Calculated properties

Fe$_3$RhSc$_2$ (No. 194) by r2SCAN meta-GGA -> unscreened plasma energy of free electrons 2.78 eV, least unscreened plasma energy over polarisations 2.66 eV, lowest plasmon 9.46 eV, plasmonic quality −ε1/ε2 at 633 nm 0.28, sunlight absorbed by an opaque piece 40 %, daylight through a 10 nm film 26 %